crystal	symmetry	theory	result
WRhAl	P3_112	HSE06 hybrid DFT	volume of the conventional unit cell 130.1 Å³; number of atoms in the cell 9
AgIn	Pm-3m	vdW-DF-C09	volume of the conventional unit cell 40.74 Å³; number of atoms in the cell 2
Cs2NiAs2	Cmcm	r2SCAN meta-GGA	volume of the conventional unit cell (Z = 4) 647.8 Å³; volume per atom 32.39 Å³
ZrN2O6F2	P-3m1	rVV10	volume of the conventional unit cell (Z = 1) 131.2 Å³